{"compound": "Hf₂Mn₉Ta", "space_group": "R3̄m", "method": "r²SCAN", "Mn–Mn nearest-neighbor distance [Å]": 2.47, "Hf–Mn nearest-neighbor distance [Å]": 2.87, "Ta–Mn nearest-neighbor distance [Å]": 2.94}
{"compound": "Br₄InK₂Tl", "space_group": "P2/m", "method": "r2SCAN+rVV10", "K–Br nearest-neighbor distance [Å]": 3.25, "In–Br nearest-neighbor distance [Å]": 3.31, "Tl–Br nearest-neighbor distance [Å]": 3.32}